Computed values

(20-21) CaNi<sub>2</sub>Zn<sub>3</sub> surface [#191], NM calculation | r2SCAN | γ<sub>surf</sub>: 1.38 J m-2
CdZnSi<sub>2</sub>P<sub>4</sub> [#82] | r2SCAN | principal EFG component V<sub>zz</sub> at the Cd site: 3.38 ×10²¹ V/m² | η<sub>Q</sub>(Cd): 0.00 | principal EFG component V<sub>zz</sub> at the Zn site: 2.62 ×10²¹ V/m² | η<sub>Q</sub>(Zn): 0.00 | Zn NQCC (absolute value): 7.74 MHz | maximum zinc nuclear quadrupole resonance (NQR) frequency: 2.32 MHz